At the vdW-DF2 level, monoclinic BrI$_{5}$IrLiRb$_{2}$ (Cm, #8) shows a volume of the conventional unit cell of 784.4 Å³ and a number of atoms in the cell of 20. According to PBEsol, NbAg2 (Immm) has a volume of the conventional unit cell (6 atoms) of 100.4 Å³.